Computed values

formula  symmetry  theory  remark  ΔE$_{mix}$ vs. F$\bar{4}$3m Fe$_{2}$CoSi and F$\bar{4}$3m Fe$_{2}$NiSi [meV per atom]
orthorhombic Fe$_{6}$Co$_{2}$NiSi$_{3}$  #44  HSE12  doubtful: the reference from which the result counts may be unsound  -12.31